Simulation summary

Within GGA-PBEsol, PrIrPt (Imma) is found to have an energy of formation of -0.87 eV/atom.
Within HSE06 hybrid DFT, cubic CuPtAgAl (F$\bar{4}$3m) is found to have an energy of formation of -0.24 eV/atom.
ScTiPd6 (P4/mmm) was studied in GGA-PBEsol, where its energy of formation equals -0.78 eV/atom.
In2Ga3N5 (Imm2) was studied in GGA-PBEsol, where its energy of formation equals -0.30 eV/atom.
tetragonal NaLi$_{2}$AgHfS$_{4}$ (P$\bar{4}$2m) was studied in r2SCAN meta-GGA, where its energy of formation equals -1.34 eV/atom.
Within r2SCAN meta-GGA, trigonal Pd$_{2}$AuSn$_{2}$ (P3m1) is found to have an energy of formation of -0.36 eV/atom.
Ba2Ag3In (Cm) was studied in GGA-PBEsol, where its energy of formation equals -0.29 eV/atom.
monoclinic LiSrBO$_{3}$ (P2$_{1}$/c) was studied in r²SCAN+D4, where its energy of formation equals -2.88 eV/atom.
monoclinic LiY$_{2}$RuO$_{6}$ (P2$_{1}$/c) was studied in r2SCAN meta-GGA (remark: not the ground state), where its energy of formation equals -2.74 eV/atom.
cubic LiPa$_{3}$O$_{8}$ (Pm$\bar{3}$m) was studied in HSE06 hybrid DFT, where its energy of formation equals -3.60 eV/atom.
trigonal TiTaNb$_{2}$C$_{2}$ (P3m1) was studied in HSE06 hybrid DFT (remark: doubtful: it includes the strain energy of another functional's geometry), where its energy of formation equals -0.70 eV/atom.
Within r²SCAN+D3(BJ)-ATM, monoclinic C$_{5}$H$_{5}$ClIP (P2$_{1}$/m) is found to have an energy of formation of -0.03 eV/atom.